According to optB88-vdW, SnMgSSe (C2/m, monoclinic) has a formation energy of -1.07 eV/atom.